Within r2SCAN+rVV10, a rhombohedral MgPdF$_6$(21-3-2)/tetragonal MgF$_2$(110) junction is found to have a work of separation of 0.85 J m-2, a minimum atom–atom distance between film and substrate of 1.91 angstrom and a dipole potential step across the interface of -0.32 eV.

a rhombohedral Bi$_2$Se$_3$(0001)/cubic CdSe(111)A junction was studied in r2SCAN+rVV10, where its work of separation equals 0.321 J m-2, its minimum atom–atom distance between film and substrate equals 2.43 angstrom and its dipole potential step across the interface equals 0.587 eV.

a tetragonal Nb$_5$Si$_3$(110)/orthorhombic Cu$_3$Sn(100) junction was studied in r2SCAN+rVV10, where its work of separation equals 3.35 J m-2, its minimum atom–atom distance between film and substrate equals 2.35 angstrom and its junction contact potential equals -0.615 eV.

Within r2SCAN+rVV10, a cubic Ta(110)/cubic ZrN(100) junction, lattice match 2 is found to have a work of separation of 3.21 J m-2, a minimum atom–atom distance between film and substrate of 2.25 angstrom and a junction contact potential of 2.85 eV.

La(111) on SiC(110) (zinc blende structure) was studied in r2SCAN+rVV10 (remark: this method failed its lab check), where its work of separation equals 3.18 J m-2, its work of adhesion (capped at twice the metal surface energy) equals 1.70 J m-2 and its equilibrium contact angle equals 0 deg.

Within r2SCAN+rVV10, Fd-3m HfMo2(110) on F-43m ZnS(110) (remark: this method failed a lab check: work of separation) is found to have a work of separation of 2.67 J m-2.

Within r2SCAN+rVV10, R-3m SnSb2Te4(0001) on Fddd Sc2S3(001) is found to have a work of separation of 0.38 J m-2, a minimum atom–atom distance between film and substrate of 3.17 angstrom and a dipole potential step across the interface of -0.32 eV.

a cubic NdS(100)/tetragonal Sr$_2$TiO$_4$(001) junction was studied in r2SCAN+rVV10 (remark: this method failed a lab check: work of separation), where its work of separation equals 1.57 J m-2.

Pbcn AlTaO4(010) on I4/mmm CaO2(001) was studied in r2SCAN+rVV10, where its work of separation equals 1.18 J m-2, its minimum atom–atom distance between film and substrate equals 2.08 angstrom and its dipole potential step across the interface equals 1.10 eV.

Within r2SCAN+rVV10, a tetragonal TaAs(103)/orthorhombic Ag$_2$SO$_4$(111) junction (remark: this method failed a lab check: work of separation) is found to have a work of separation of 1.11 J m-2.

Within r2SCAN+rVV10, a hexagonal BN(0001)/monoclinic In$_2$Ge$_2$O$_7$(010) junction is found to have a work of separation of 0.471 J m-2, a minimum atom–atom distance between film and substrate of 2.66 angstrom and a dipole potential step across the interface of -0.798 eV.

a tetragonal AgAlSe$_2$(101)/InSe(0001) (P-6m2) junction was studied in r2SCAN+rVV10, where its work of separation equals 0.22 J m-2, its minimum atom–atom distance between film and substrate equals 2.93 angstrom and its dipole potential step across the interface equals 0.27 eV.

Within r2SCAN+rVV10, a cubic Ag(100)/tetragonal ZnSb$_2$O$_6$(100) junction (remark: this method failed a lab check: work of separation) is found to have a work of separation of 1.19 J m-2.

Within r2SCAN+rVV10, a tetragonal SnO$_2$(100)/rhombohedral Al$_2$O$_3$(01-12) junction, lattice match 2 is found to have a work of separation of 1.73 J m-2, a minimum atom–atom distance between film and substrate of 1.83 angstrom and a dipole potential step across the interface of 1.94 eV.

Nb(110) on WSi-ended W$_5$Si$_3$(110) was studied in r2SCAN+rVV10 (remark: this method failed its lab check), where its work of separation equals 4.79 J m-2, its work of adhesion (capped at twice the metal surface energy) equals 4.79 J m-2 and its equilibrium contact angle equals 21 deg.

a rhombohedral AlF$_3$(01-12)/tetragonal ZnSb$_2$O$_6$(101) junction was studied in r2SCAN+rVV10, where its work of separation equals 1.55 J m-2, its minimum atom–atom distance between film and substrate equals 1.78 angstrom and its dipole potential step across the interface equals 1.69 eV.